Calculated properties

With HSE, we obtain for Fe incorporated on the La site (FeLa) in a-LaO (atomic ratio La:O = 40:60) (remark: this method missed its lab check; a learned potential made the glass) a standard deviation over sites of the vertical charge transition level above the VBM, charge +1 to 0 of 0.21 eV, a standard deviation over sites of the vertical charge transition level above the VBM, charge 0 to -1 of 0.16 eV, a standard deviation over sites of the vertical charge transition level above the VBM, charge -1 to 0 of 0.39 eV and a standard deviation over sites of the vertical charge transition level above the VBM, charge -2 to -1 of 0.13 eV.
With HSE, we obtain for Rh incorporated on the Mg site (RhMg) in a-AlMgO (atomic ratio Al:Mg:O = 28.6:14.3:57.1) (remark: this method missed its lab check; a learned potential made the glass) a standard deviation over sites of the vertical charge transition level above the VBM, charge +2 to +1 of 0.37 eV, a standard deviation over sites of the vertical charge transition level above the VBM, charge +1 to 0 of 0.38 eV, a standard deviation over sites of the vertical charge transition level above the VBM, charge 0 to +1 of 0.25 eV and a standard deviation over sites of the vertical charge transition level above the VBM, charge -1 to 0 of 0.35 eV.
Calculations on Co incorporated on the Al site (CoAl) in a-AlO (atomic ratio Al:O = 40:60) with HSE (remark: this method missed its lab check; a learned potential made the glass) yield a standard deviation over sites of the vertical charge transition level above the VBM, charge +1 to 0 of 0.35 eV, a standard deviation over sites of the vertical charge transition level above the VBM, charge 0 to -1 of 0.27 eV, a standard deviation over sites of the vertical charge transition level above the VBM, charge -1 to 0 of 0.19 eV and a standard deviation over sites of the vertical charge transition level above the VBM, charge -2 to -1 of 0.30 eV.
With HSE, we obtain for C at an interstitial site (C_{i}) in a-HfSiNO (atomic ratio Hf:Si:N:O = 18.2:18.2:18.2:45.5) (remark: this method missed its lab check in oxides; a learned potential made the glass) a standard deviation over sites of the vertical charge transition level above the VBM, charge +3 to +2 of 0.56 eV, a standard deviation over sites of the vertical charge transition level above the VBM, charge +2 to +1 of 0.35 eV, a standard deviation over sites of the vertical charge transition level above the VBM, charge +1 to +2 of 0.77 eV, a standard deviation over sites of the vertical charge transition level above the VBM, charge +1 to 0 of 0.45 eV, a standard deviation over sites of the vertical charge transition level above the VBM, charge 0 to +1 of 0.70 eV and a standard deviation over sites of the vertical charge transition level above the VBM, charge -1 to 0 of 0.54 eV.
Calculations on Al vacancy in amorphous LaAlO3 with HSE (remark: this method missed its lab check; a learned potential made the glass) yield a standard deviation over sites of the vertical charge transition level above the VBM, charge -2 to -3 of 0.24 eV.
Calculations on Co incorporated on the Ge site (CoGe) in a-GeO (atomic ratio Ge:O = 33.3:66.7) with HSE (remark: this method missed its lab check; a learned potential made the glass) yield a standard deviation over sites of the vertical charge transition level above the VBM, charge +1 to 0 of 0.66 eV, a standard deviation over sites of the vertical charge transition level above the VBM, charge 0 to -1 of 0.11 eV, a standard deviation over sites of the vertical charge transition level above the VBM, charge -1 to 0 of 0.30 eV and a standard deviation over sites of the vertical charge transition level above the VBM, charge -2 to -1 of 0.46 eV.
Calculations on Ni at an interstitial site (Ni_{i}) in a-HfSiO (atomic ratio Hf:Si:O = 16.7:16.7:66.7) with HSE (remark: this method missed its lab check; a learned potential made the glass; only 3 of 6 sites gave a value) yield a standard deviation over sites of the vertical charge transition level above the VBM, charge +3 to +2 of 0.46 eV.
With HSE, we obtain for C at an interstitial site (C_{i}) in a-ZrAlO (atomic ratio Zr:Al:O = 18.2:18.2:63.6) (remark: this method missed its lab check; a learned potential made the glass; only 2 of 6 sites gave a value) a standard deviation over sites of the vertical charge transition level above the VBM, charge +2 to +1 of 0.04 eV.
Calculations on C at an interstitial site (C_{i}) in a-HfO (atomic ratio Hf:O = 33.3:66.7) with HSE (remark: this method missed its lab check; a learned potential made the glass) yield a standard deviation over sites of the vertical charge transition level above the VBM, charge -1 to 0 of 0.26 eV, a standard deviation over sites of the vertical charge transition level above the VBM, charge -1 to -2 of 0.44 eV, a standard deviation over sites of the vertical charge transition level above the VBM, charge -2 to -1 of 0.49 eV, a standard deviation over sites of the vertical charge transition level above the VBM, charge -3 to -2 of 0.44 eV, a standard deviation over sites of the vertical charge transition level above the VBM, charge -3 to -4 of 0.56 eV and a standard deviation over sites of the vertical charge transition level above the VBM, charge -4 to -3 of 0.44 eV.
Calculations on Al incorporated on the Si site (AlSi) in a-SiO (atomic ratio Si:O = 33.3:66.7) with HSE (remark: this method missed its lab check; a learned potential made the glass; HSE06 spreads holes too much in silica) yield a standard deviation over sites of the vertical charge transition level above the VBM, charge 0 to -1 of 0.40 eV and a standard deviation over sites of the vertical charge transition level above the VBM, charge -1 to 0 of 0.15 eV.
Calculations on Ta incorporated on the La site (TaLa) in a-LaSiO (atomic ratio La:Si:O = 18.2:18.2:63.6) with HSE (remark: this method missed its lab check; a learned potential made the glass) yield a standard deviation over sites of the vertical charge transition level above the VBM, charge +2 to +1 of 0.44 eV, a standard deviation over sites of the vertical charge transition level above the VBM, charge +1 to +2 of 0.48 eV, a standard deviation over sites of the vertical charge transition level above the VBM, charge 0 to +1 of 1.05 eV and a standard deviation over sites of the vertical charge transition level above the VBM, charge -1 to 0 of 0.45 eV.